Fe2Ir6Zn (P42/mnm) / r2SCAN meta-GGA / formation energy relative to the convex hull: 95 meV per atom / cohesive energy (E_coh): 6.02 eV per atom / N(E_F): 0.84 per eV per atom / γ_bare: 17.91 mJ/(mol K²) / mass density: 17.79 g/cm³ / SOC-corrected formation energy: -0.073 eV per atom
ScNiAl2 (Cmcm) / r2SCAN meta-GGA / lowest optical-branch frequency at the BZ center (negative for an imaginary mode): 164.4 1/cm / directionally averaged linear coefficient of thermal expansion (CTE) at 300 K: 9.977 ×10⁻⁶ K⁻¹ / Grüneisen coefficient at a temperature of 300 K: 1.427 / molar heat capacity at constant pressure and 300 K: 91.16 J/(mol K) / entropy at 298.15 K: 98.96 J/(mol K)
CoPtB (Fdd2) / r2SCAN meta-GGA / formation energy relative to the convex hull: 111 meV per atom / cohesive energy (E_coh): 5.68 eV per atom / N(E_F): 0.51 per eV per atom / γ_bare: 3.63 mJ/(mol K²) / mass density: 13.36 g/cm³ / SOC-corrected formation energy: -0.131 eV per atom
NiAg2Cu4(11-20) surface (R3m), 4.0 Å film / PBEsol+DMFT / electronic specific-heat coefficient γ: 13.160 mJ/(mol K²)
Pb2AlTaO6 (Fm-3m) / DFT (PBEsol) / lowest optical-branch frequency at the BZ center (negative for an imaginary mode): 12.03 1/cm / directionally averaged linear coefficient of thermal expansion (CTE) at 300 K: 14.13 ×10⁻⁶ K⁻¹ / Grüneisen coefficient at a temperature of 300 K: 2.888 / molar heat capacity at constant pressure and 300 K: 207.9 J/(mol K) / entropy at 298.15 K: 264.5 J/(mol K) / orientationally averaged electronic relative permittivity ε_r,∞: 6.582
CaNbAl11 (C2/m) / r2SCAN meta-GGA / formation energy relative to the convex hull: 70 meV per atom / cohesive energy (E_coh): 3.86 eV per atom / N(E_F): 0.31 per eV per atom / γ_bare: 9.5 mJ/(mol K²) / mass density: 3.10 g/cm³
ZnIn2SnP4 (I-42m) / r2SCAN meta-GGA / vibrational entropy at 50 K: 30.4 J/(mol K) / vibrational entropy at 100 K: 83.2 J/(mol K) / vibrational entropy at 200 K: 176.0 J/(mol K) / vibrational entropy at 298 K: 244.0 J/(mol K) / vibrational entropy at 600 K: 376.0 J/(mol K) / vibrational entropy at 1000 K: 476.0 J/(mol K)
V2FeCo3 (C2) / PBEsol+DMFT / electronic specific-heat coefficient γ: 46.998 mJ/(mol K²)